Computed values

Q: What does r²SCAN+rVV10 give for cubic PtBiSb [#198]?
A: The unit cell volume (Z = 4) is 288.5 Å³ and the volume per atom is 24.04 Å³.

Task: estimate the PET-OMat-S+D3(BJ) (machine-learned potential) result for orthorhombic GeSnO4 [#65].
Answer: cell volume V 131.8 Å³ and number of formula units Z 2

Task: estimate the PET-MAD-S 1.6+D3(BJ) (machine-learned potential) result for HfZr3O8 [Cmmm].
Answer: volume of the conventional unit cell 304.7 Å³ and number of atoms in the cell 24

Q: What does hybrid DFT (HSE06) give for tetragonal NaLi2TeF [#123]?
A: The volume of the conventional unit cell is 84.42 Å³ and the number of formula units Z is 1.

Task: estimate the PET-OMAD-S (machine-learned potential) result for monoclinic In3AlGa2P6 [#12].
Answer: unit-cell volume (Z = 2) 438.2 Å³

Task: estimate the DFT (LDA) result for Cs2SiBrI5 [I4mm].
Answer: cell volume (18 atoms) 657.5 Å³

Q: What does DFT-PBEsol give for HfTi3O8 [P2]?
A: The unit cell volume is 127.5 Å³ and the number of formula units Z is 1.

Q: What does DFT (r2SCAN) give for CsRuPt3P2 [I4/mmm]?
A: The cell volume V is 578.5 Å³, the number of atoms in the cell is 28 and the volume per atom is 20.66 Å³.

Q: What does DFT (r2SCAN) give for monoclinic CsAlTe2 [#15]?
A: The unit-cell volume (Z = 4) is 673.9 Å³.

Q: What does hybrid DFT (HSE06) give for cubic antiperovskite Ca3GeO [Pm-3m]?
A: The cell volume is 104.9 Å³ and the number of atoms in the cell is 5.

Q: What does PBEsol+D3 give for rhombohedral KLuS2 [#166]?
A: The cell volume (hexagonal axes, Z = 3) is 281.9 Å³ and the volume per atom is 23.49 Å³.

Q: What does r²SCAN+rVV10 give for rhombohedral Lu2SnO4 [#148]?
A: The unit cell volume (hexagonal axes) is 1995 Å³, the number of atoms in the cell is 126 and the volume per atom is 15.83 Å³.

Task: estimate the DFT (LDA) result for SrGe2Te3 [P-3m1].
Answer: unit cell volume 171.6 Å³, number of formula units Z 1 and volume per atom 28.60 Å³

Task: estimate the DFT (r2SCAN) result for hexagonal La6MgSi2 [#189].
Answer: volume of the conventional unit cell (Z = 1) 278.0 Å³

Task: estimate the DFT (r2SCAN) result for tetragonal Ce10S19 [#86].
Answer: cell volume V 1327 Å³, number of atoms in the cell 58 and volume per atom 22.88 Å³

Task: estimate the DFT-PBEsol result for rhombohedral CdIn4As4Se [#160].
Answer: unit cell volume (hexagonal axes) 846.6 Å³ and number of atoms in the cell 30